ZrTi₃Co₂Pb₂ (space group Pm, monoclinic) by DFT-r2SCAN -> unit cell volume 147.5 Å³, number of formula units Z 1
MgHgZnTe₃ (space group Cm, monoclinic) by HISS -> unit cell volume 385.3 Å³, number of formula units Z 2
Ta₂Nb₂WC₅ (space group R3̄m, rhombohedral) by PET-MAD-S 1.6 (machine-learned potential) -> unit cell volume (hexagonal axes, Z = 3) 331.2 Å³, volume per atom 11.04 Å³
Rh₃IrAl₄ (space group P4/mmm, tetragonal) by DFT-r2SCAN -> unit cell volume 106.0 Å³, number of formula units Z 1
Pb₂CGe (space group R3m, rhombohedral) by DFT-PBEsol -> unit cell volume (hexagonal axes, Z = 3) 295.1 Å³
Cs₂SiCl₆ (space group Fm3̄m, cubic) by SevenNet-l3i5 (machine-learned potential) -> unit cell volume (Z = 4) 1161 Å³, volume per atom 32.26 Å³
BaSrTiSnO₆ (space group Pmm2, orthorhombic) by MACE-MPA-0 (machine-learned potential) -> unit cell volume (Z = 1) 135.8 Å³
ZnCN₂ (space group R3̄m, rhombohedral) by DFT-PBEsol -> unit cell volume (hexagonal axes) 126.1 Å³, number of formula units Z 3